Q: What does r²SCAN give for Zr substituting for Ni in Ni$_3$In (space group Pm$\bar{3}$m) (substituted fraction x = 1/24)?
A: The doped-site bond distance d$_{avg}$, averaged over the 12 nearest neighbours is 2.715 Å and the change in average atomic volume is 2.880 %.